First-principles data

DFT-r2SCAN run on LaSc₂Ga₂ (I4/mmm, tetragonal) finished: elastic constant (C11) = 90.0 GPa, elastic constant (C12) = 55.0 GPa, elastic constant (C13) = 46.5 GPa, elastic constant (C33) = 121 GPa, elastic constant (C44) = 45.5 GPa, elastic constant (C66) = 59.1 GPa
DFT-r2SCAN run on BaAg6P2 (P4/mmm) finished: elastic constant (C11) = 109 GPa, elastic constant (C12) = 16.1 GPa, elastic constant (C13) = 52.6 GPa, elastic constant (C33) = 75.2 GPa, elastic constant (C44) = 26.7 GPa, elastic constant (C66) = 15.7 GPa
DFT-r2SCAN run on Sc3HfGeSi7 (Pmm2) finished: elastic constant (C44) = 89.1 GPa, elastic constant (C55) = 99.6 GPa, elastic constant (C66) = 115 GPa
DFT-r2SCAN run on Y₃Pt₂Si₄ (C2/m, monoclinic) finished: elastic constant (C11) = 178 GPa, elastic constant (C12) = 92.3 GPa, elastic constant (C13) = 73.6 GPa, elastic constant (C22) = 214 GPa, elastic constant (C23) = 96.6 GPa, elastic constant (C33) = 192 GPa
DFT-r2SCAN run on Sc4CoCu2 (Cmmm) finished: elastic constant (C11) = 155 GPa, elastic constant (C12) = 45.4 GPa, elastic constant (C13) = 44.1 GPa, elastic constant (C22) = 129 GPa, elastic constant (C23) = 65.2 GPa, elastic constant (C33) = 131 GPa
r2SCAN+U run on GaVO₂ (C2/m, monoclinic) finished: elastic constant (C44) = 74.3 GPa, elastic constant (C55) = 67.3 GPa, elastic constant (C66) = 64.8 GPa, elastic constant (C15) = 5.0 GPa, elastic constant (C25) = -12.3 GPa, elastic constant (C35) = 3.1 GPa
r2SCAN+rVV10 run on C₁₆H₁₄FeN₆S₄ (P1̄, triclinic) finished: elastic constant (C45) = -2.7 GPa, elastic constant (C46) = 6.9 GPa, elastic constant (C56) = 2.1 GPa
DFT-r2SCAN run on Ca3C3S (P1) finished: elastic constant (C11) = 126 GPa, elastic constant (C12) = 28.0 GPa, elastic constant (C13) = 40.0 GPa, elastic constant (C22) = 131 GPa, elastic constant (C23) = 58.5 GPa, elastic constant (C33) = 114 GPa
r2SCAN+U run on ZnCr₃(SO₄)₆ (R3, rhombohedral) finished: elastic constant (C15) = 0.0 GPa
r2SCAN+rVV10 and r2SCAN run on Bi₄Te₃S₃ (R3m, rhombohedral) finished: elastic constant (C11) = 84.0 GPa, elastic constant (C12) = 22.8 GPa, elastic constant (C13) = 18.7 GPa, elastic constant (C33) = 34.0 GPa, elastic constant (C44) = 15.9 GPa, elastic constant (C14) = 8.2 GPa
r2SCAN+rVV10 run on Ba2SrAg3Bi4 (P-4m2) finished: elastic constant (C11) = 66.9 GPa, elastic constant (C12) = 35.3 GPa, elastic constant (C13) = 31.1 GPa, elastic constant (C33) = 69.5 GPa, elastic constant (C44) = 16.7 GPa, elastic constant (C66) = 18.0 GPa
DFT-r2SCAN run on HfTaSi (I4/mmm, tetragonal) finished: elastic constant (C11) = 219 GPa, elastic constant (C12) = 190 GPa, elastic constant (C13) = 95.5 GPa, elastic constant (C33) = 359 GPa, elastic constant (C44) = 94.9 GPa, elastic constant (C66) = 170 GPa